Nb₁₂Zn₃Sn (Pmmm, #47) was studied in r2SCAN, where its ρλ along the worst axis equals 15.9 ×10⁻¹⁶ Ω m². Within r2SCAN, Mg16GaAl12 (R3m) is found to have an avg. Bader vol. (Mg) of 8.2 Å³, an avg. Bader vol. (Ga) of 26.4 Å³ and an avg. Bader vol. (Al) of 34.3 Å³. Within r2SCAN+rVV10, RbTlSe₂ (I4/mcm, #140) is found to have an electric field gradient Vzz at Rb of 3.88 ×10²¹ V/m², a quadrupole asymmetry parameter for rubidium of 0.00, an absolute value of the nuclear quadrupole coupling constant of rubidium of 12.5 MHz, a maximum rubidium nuclear quadrupole resonance (NQR) frequency of 6.26 MHz, an electric field gradient Vzz at Tl of -9.52 ×10²¹ V/m² and a quadrupole asymmetry parameter for thallium of 0.00. B₃PAsSb (P3m1, #156) (under 8 GPa) was studied in evGW@r2SCAN, where its computed direct band gap equals 2.633 eV. Within HSE06, a Zn-on-Si substitution (ZnSi) in Ba₂PtSi (Amm2, #38) (1 of 8 replaced) is found to have a substitutional energy of 1.02 eV. Within MACE-MPA-0 (machine-learned potential), Ir₂PtAl₃ (Cmmm, #65) is found to have a K0 of 246 GPa. MnAu₅ (Cmmm, #65) was studied in r2SCAN, where its E_form equals -0.15 eV per atom. Within r2SCAN, PdCu₆Zn (P6̄m2, #187) is found to have an average partial charge on palladium by Bader partitioning of -0.43 e, an average partial charge on copper by Bader partitioning of 0.03 e and an average partial charge on zinc by Bader partitioning of 0.25 e. Cs₂VCl₄F₂ (C2/m, #12) was studied in r2SCAN+U+rVV10, where its CBM effective mass equals 30.00 m_0. CaO₂H₂(0001) (P3̄m1) with a Te(101̄0) (P3₁21) overlayer was studied in r2SCAN+rVV10, where its work of separation (WoS) equals 0.23 J m⁻², its d_min (film–substrate) equals 2.71 Å and its interface dipole potential equals 0.61 eV. CsRb₂MnBr₅ (I4/mcm, #140) was studied in r2SCAN+U+rVV10, where its net magnetic moment μ equals 0.00 Bohr magnetons per atom. Within r2SCAN, MnIn4SnS8 (R3m) is found to have a vibrational Helmholtz energy A_vib at 50 K of 32 meV atom⁻¹, a vibrational Helmholtz energy A_vib at 100 K of 28 meV atom⁻¹, a vibrational Helmholtz energy A_vib at 200 K of 9 meV atom⁻¹, a vibrational Helmholtz energy A_vib at 298 K of -21 meV atom⁻¹, a vibrational Helmholtz energy A_vib at 600 K of -154 meV atom⁻¹ and a vibrational Helmholtz energy A_vib at 1000 K of -391 meV atom⁻¹. the interface of LaLu₀.₇₅Al₀.₂₅O₃ with PbSnO₃ (substrate: PbSnO₃(001)) was studied in a dielectric-dependent hybrid + spin-orbit coupling (remark: this method failed a lab check: barrier for electrons), where its conduction band lineup (second layer measured from the first layer) equals -3.314 eV. NiGe (P4/nmm, #129) was studied in r2SCAN, where its reflectance (λ = 450 nm) equals 51 %, its reflectance (λ = 550 nm) equals 55 %, its reflectance (λ = 633 nm) equals 60 % and its reflectance (λ = 650 nm) equals 60 %. Within r2SCAN, Fe2ZrIn (Pmma) is found to have a free-carrier plasma frequency of 2.59 eV, an rms Fermi velocity ⟨v_F²⟩^(1/2) of 2.88 ×10⁵ m/s, a λ × ρ0 of 23.2 ×10⁻¹⁶ Ω m², a lowest free-carrier plasma energy of 1.14 eV, a largest intraband plasma frequency of 3.10 eV and a ρλ along the most favorable axis of 16.9 ×10⁻¹⁶ Ω m². Within r2SCAN, CaLa₂Zn₈ (Immm, #71) is found to have a ρ of 6.07 g/cc. the AgCu₅Zn₄(1 1 0) surface (P4/mmm, #123) (t_film = 6.2 Å) was studied in PET-OMAD-S (machine-learned potential) (remark: doubtful: the cells may differ in a second way, such as a distortion that only some of them made, so their differences needn't come from the stated change), where its surface energy γ equals 1.30 J m⁻². Conduction electrons in AgCuAl₂Te₄ (I4̄2m, #121) was studied in r2SCAN + spin-orbit coupling (remark: The undoped crystal's own electrons and holes change the coefficient by 10 μV/K or more up to 10¹⁸ per cm³ at 900 K, and the second set's often at heavier doping and lower temperature too. Those values hang on the gap, and on giving electrons and holes the same relaxation time. r2SCAN usually makes a gap too narrow. HSE06 gives these bands a gap of 1.30 eV), where its S (300 K, doping 1e+18 cm⁻³) equals -295 μV/K, its S (300 K, doping 1e+19 cm⁻³) equals -158 μV/K and its S (300 K, doping 1e+20 cm⁻³) equals -70 μV/K. BaCoP2O7 (P21/c) was studied in r2SCAN+U, where its me* along a equals 40 m_0. Positive charge carriers (holes) in ordered ZnGeAs₀.₅P₁.₅ (C2, #5) was studied in r2SCAN + spin-orbit coupling, where its maximum S²σ/τ at 300 K for abs(S) ≥ 100 μV/K equals 12 ×10¹⁰ W/(m K² s). BaLaSn (I4/mmm) was studied in r2SCAN, where its V/N equals 40.4 A^3/atom. P on C's site next to interstitial H in C (Fd-3m) was studied in HSE06 (remark: P_C–H_i(+2) is lower with its parts further apart), where its binding energy (isolated defects minus complex) for (P_C-Hᵢ)²⁺ formed from P_C⁺ + Hᵢ⁺ equals -1.16 eV. Within r2SCAN, CaB5O7F3 (Cmc21) (at 300 K) is found to have a third-order anharmonic force in classically sampled thermal configurations as a percent of the harmonic force of 11. Within r2SCAN, Rh3SbTe (Pmc21) is found to have a L* (CIELAB colour) of 79, a CIELAB red-green coordinate a* of -1, a colour coordinate b* of 3 and a CIELAB chroma C* of 3.